Computed values

Compound  Symmetry  Method  Remark  Result
ordered W0.5Mo0.5  Cmmm, no. 65  PBEsol  -  volume of the unit cell (4 atoms) 62.18 Å³
Rh4Co  I4/mmm, no. 139  PBEsol  -  volume of the unit cell 129.2 Å³; number of atoms in the cell 10
CaRhSi  P4/nmm, no. 129  LDA  -  volume of the unit cell (6 atoms) 111.4 Å³
Mn2Fe2GeAs  Pmma, no. 51  r2SCAN  -  volume of the unit cell 173.0 Å³; number of formula units Z 2
Cs2CrF6  Fm-3m, no. 225  r2SCAN  -  volume of the unit cell (36 atoms) 715.3 Å³
PtMnSe4  P2/m  rVV10  not the ground state  volume of the unit cell (Z = 1) 129.8 Å³
Co3Ga  Immm, no. 71  PBEsol  -  volume of the unit cell 89.98 Å³; number of atoms in the cell 8
ordered Sn0.5Si0.5O2  Pmma, no. 51  PBEsol  -  volume of the unit cell 266.9 Å³; number of atoms in the cell 12
ZrOTe  P4/nmm  HSE06+D3  -  volume of the unit cell (Z = 2) 110.6 Å³; volume per atom 18.44 Å³
K2NaSbCl6  Fm-3m, no. 225  RPBE  -  volume of the unit cell 1343 Å³; number of formula units Z 4
Pb2SeS  P-4m2  r2SCAN  -  volume of the unit cell (4 atoms) 151.8 Å³; volume per atom 37.96 Å³
HgZnSSe  R3m, no. 160  PBE  -  volume of the unit cell (hexagonal axes) 301.7 Å³; number of atoms in the cell 12
Sn7S5SeTe  R3m, no. 160  MACE-MPA-0 (machine-learned potential)  -  volume of the unit cell (hexagonal axes, Z = 3) 1114 Å³
AuAgSn  Imm2  HSE06  doubtful: it relaxed to a cell whose proportions differ from the given one's by over 8%  volume of the unit cell (6 atoms) 128.3 Å³; volume per atom 21.38 Å³
W6PtNi  P4/mmm  MACE-MPA-0 (machine-learned potential)  -  volume of the unit cell (Z = 1) 121.1 Å³; volume per atom 15.13 Å³
germanium(II) bromide  P-3m1, no. 164  LDA  -  volume of the unit cell (Z = 1) 81.51 Å³